Simulation summary

1. orthorhombic MnZnTe2 (No. 58): DFT-PBEsol (remark: another spin order may be lower) magnetic moment 3.02 μB per formula unit
2. orthorhombic VMn2B3 (No. 63): DFT-r2SCAN magnetic moment 4.12 μB per formula unit
3. tetragonal RaVHO2 (No. 123): r2SCAN+U+rVV10 magnetic moment 0.00 μB per formula unit
4. monoclinic TiNbTe3 (No. 8): r2SCAN+rVV10 (remark: the magnetic order is undecided) magnetic moment 0.9 μB per formula unit
5. cubic Ba2NiWO6 (No. 225): DFT-r2SCAN magnetic moment 0.00 μB per formula unit
6. orthorhombic K2AgSb (No. 63): DFT-HSE06 magnetic moment 0.00 μB per formula unit
7. K3MnCr2S6 (C2/m): DFT-r2SCAN magnetic moment 10.00 μB per formula unit
8. tetragonal CaLa4Zn5 (No. 123): DFT-r2SCAN magnetic moment 0.04 μB per formula unit